Calculated properties

Task: estimate the r²SCAN+rVV10 result for MgMn3Te4 [P-4m2, tetragonal] (at 300 K).
Answer: cubic forces at classical thermal displacements percent of harmonic 25, four phonon percent of heat carrying phonons scattering 38 and tunnelling percent of conductivity 1

Q: What does PBEsol give for the TaMoN2 (11-20) surface [P-3m1, trigonal] (7.2 Å film)?
A: The work function is 3.92 eV.